| compound | symmetry | case | functional | calculated minimum vertical band gap [eV] |
|---|---|---|---|---|
| In₂CdF₄ | I4/mmm, tetragonal | - | PBEsol0 | 2.555 |
| Al₄Se₃S₃ | Cm, monoclinic | -0.5% [001] uniaxial strain | GW (G0W0@r²SCAN) | 2.766 |
| MgCd₂Zn₂Te₅ | I-4m2, tetragonal | - | r²SCAN+SOC | 1.405 |
| KBi₂NbO₆ | R3, rhombohedral | - | WC | 2.907 |
| CdZn3Te4 | P-4m2 | +0.8% biaxial strain in the (001) plane | DFT-HSE06 | 1.968 |
| Sc₄SnO₈ | C2/m, monoclinic | constrained to the Ga₄SnO₈ lattice | B3LYP | 6.203 |
| Cd₆S₂Te₃Se | P1, triclinic | - | EV93 | 1.195 |
| MgHg₂Te₃ | Imm2, orthorhombic | at a pressure of 2 GPa | GW (G0W0@HSE06) | 1.400 |